## ordered MgSe$_{0.5}$S$_{0.5}$ (space group P$\bar{4}$m2)
Boltzmann equation in r2SCAN results
off-diagonal share of the lattice thermal conductivity at 300 K from r2SCAN Boltzmann transport: 0.32 %
κ$_{L}$ anisotropy (max/min) at 300 K from the r²SCAN phonon BTE: 1.29
minimum over directions of the lattice thermal conductivity κ$_{l}$ at 300 K from r2SCAN Boltzmann transport: 17.10 W/mK
mean relative phonon linewidth at 300 K (BTE, r2SCAN): 0.71 %
Tr(κ$_{L}$)/3 at 300 K from DFT (r2SCAN) and the Boltzmann transport equation: 20.39 W/mK

## BaW$_{2}$O$_{6}$ (space group C2/m)
Boltzmann equation in r2SCAN results
off-diagonal share of the lattice thermal conductivity at 300 K from r2SCAN Boltzmann transport: 3.18 %
maximum-to-minimum directional phonon thermal conductivity ratio at 300 K from the r²SCAN functional: 2.36
smallest principal value of the lattice thermal conductivity tensor at 300 K calculated with the r²SCAN functional: 2.81 W/mK
mean phonon Γ/ω (r2SCAN, 300 K): 1.8 %
Tr(κ$_{L}$)/3 at 300 K from DFT (r2SCAN) and the Boltzmann transport equation: 5.11 W/mK

## Zn$_{2}$VN$_{3}$ (space group Cmc2$_{1}$)
Boltzmann equation in r2SCAN results
off-diagonal share of the lattice thermal conductivity at 300 K from r2SCAN Boltzmann transport: 0.67 %
κ$_{L}$ anisotropy (max/min) at 300 K from the r²SCAN phonon BTE: 1.06
minimum over directions of the lattice thermal conductivity κ$_{l}$ at 300 K from r2SCAN Boltzmann transport: 27.00 W/mK
mean relative phonon linewidth at 300 K (BTE, r2SCAN): 1.28 %
Tr(κ$_{L}$)/3 at 300 K from DFT (r2SCAN) and the Boltzmann transport equation: 27.60 W/mK
r²SCAN κ$_{l}$,avg at T = 300 K and grain size d = 50 nm: 6.7 W/mK

## DyPaO$_{4}$ (space group P4/mmm)
Boltzmann equation in r2SCAN results
off-diagonal share of the lattice thermal conductivity at 300 K from r2SCAN Boltzmann transport: 4.00 %
κ$_{L}$ anisotropy (max/min) at 300 K from the r²SCAN phonon BTE: 1.23
minimum over directions of the lattice thermal conductivity κ$_{l}$ at 300 K from r2SCAN Boltzmann transport: 9.73 W/mK
mean phonon Γ/ω (r2SCAN, 300 K): 2.5 %
Tr(κ$_{L}$)/3 at 300 K from DFT (r2SCAN) and the Boltzmann transport equation: 11.24 W/mK

## Ca$_{6}$ThO$_{8}$ (space group Fm$\bar{3}$m)
Boltzmann equation in r2SCAN results
off-diagonal share of the lattice thermal conductivity at 300 K from r2SCAN Boltzmann transport: 7.87 %
κ$_{L}$ anisotropy (max/min) at 300 K from the r²SCAN phonon BTE: 1.00
minimum over directions of the lattice thermal conductivity κ$_{l}$ at 300 K from r2SCAN Boltzmann transport: 4.68 W/mK
mean relative phonon linewidth at 300 K (BTE, r2SCAN): 3.28 %
Tr(κ$_{L}$)/3 at 300 K from DFT (r2SCAN) and the Boltzmann transport equation: 4.68 W/mK
r²SCAN κ$_{l}$,avg at T = 300 K and grain size d = 20 nm: 2.04 W/mK

## CuGa$_{2}$AsTe$_{2}$ (space group I$\bar{4}$m2)
Boltzmann equation in r2SCAN+rVV10 results
off-diagonal share of the lattice thermal conductivity at 300 K from r2SCAN Boltzmann transport: 0.39 %
κ$_{L}$ anisotropy (max/min) at 300 K from the r²SCAN phonon BTE: 1.62
minimum over directions of the lattice thermal conductivity κ$_{l}$ at 300 K from r2SCAN Boltzmann transport: 9.88 W/mK
mean relative phonon linewidth at 300 K (BTE, r2SCAN): 0.74 %
Tr(κ$_{L}$)/3 at 300 K from DFT (r2SCAN) and the Boltzmann transport equation: 13.97 W/mK

## CdInPS (space group Pmn2$_{1}$)
Boltzmann equation in r2SCAN results
off-diagonal share of the lattice thermal conductivity at 300 K from r2SCAN Boltzmann transport: 0.37 %
κ$_{L}$ anisotropy (max/min) at 300 K from the r²SCAN phonon BTE: 1.36
minimum over directions of the lattice thermal conductivity κ$_{l}$ at 300 K from r2SCAN Boltzmann transport: 12.86 W/mK
mean relative phonon linewidth at 300 K (BTE, r2SCAN): 0.57 %
r²SCAN-calculated mean κ$_{ph}$ at 300 K: 15.0 W/mK

## Ba$_{3}$GaN$_{3}$ (space group P6$_{3}$/m)
Boltzmann equation in r2SCAN results
off-diagonal share of the lattice thermal conductivity at 300 K from r2SCAN Boltzmann transport: 9.58 %
κ$_{L}$ anisotropy (max/min) at 300 K from the r²SCAN phonon BTE: 1.79
minimum over directions of the lattice thermal conductivity κ$_{l}$ at 300 K from r2SCAN Boltzmann transport: 1.86 W/mK
mean relative phonon linewidth at 300 K (BTE, r2SCAN): 3.20 %
Tr(κ$_{L}$)/3 at 300 K from DFT (r2SCAN) and the Boltzmann transport equation: 2.35 W/mK